First-principles data

1. Ca$_2$YAu$_6$ (space group C2/m): r2SCAN color coordinate L* 77, color coordinate a* 1, b* coordinate in CIELAB colour space 5, chroma C* 5